Calculations on F5V (Pnma) with r2SCAN and r2SCAN+rVV10 yield a static k value of 11.6.
With r2SCAN and r2SCAN+rVV10, we obtain for ClLaO7Pb6 (C2/m) a static k value of 18.7.